Calculated properties

Na3GaSn3S8 in R-3m by r²SCAN → hull distance 87 meV/atom, atomization energy per atom 3.43 eV per atom, density of states at the Fermi level 0.26 per eV per atom, unenhanced Sommerfeld coefficient γ 9.3 mJ/(mol K²), density ρ 3.74 g/cm3, formation energy with SOC -0.792 eV per atom